First-principles data

According to r2SCAN+rVV10 with HSE06 band edges, a zinc dopant on a magnesium site in B8 magnesium telluride (at the chemical potential limit most favorable to the defect) has a formation energy with Fermi level at valence band top (charge 0) of 0.81 eV and a formation energy with Fermi level at valence band top (charge -1) of 2.75 eV.
According to r2SCAN meta-GGA, triclinic F3Ge4Li11Ni5O17 [P-1, no. 2] has a formation energy of -1.99 eV/atom.
According to HSE06 hybrid DFT, rhombohedral BaGe2Te3 [R-3c, no. 167] has a calculated band gap of 1.34 eV.
At the r2SCAN meta-GGA level, tetragonal Bi3Pd12Te [P4/mmm, no. 123] shows an interband ε2 (3 eV) of 12 and an interband ε2 (5 eV) of 7.6.